{"compound": "PtPdSi2", "space_group": "Pmn21", "method": "PET-OMat-S (machine-learned potential)", "volume of the conventional unit cell (8 atoms) [Å³]": 121.7}
{"compound": "SnPt2Se6", "space_group": "C2/m", "method": "rev-vdW-DF2", "volume of the conventional unit cell [Å³]": 423.1, "number of atoms in the cell": 18, "volume per atom [Å³]": 23.51}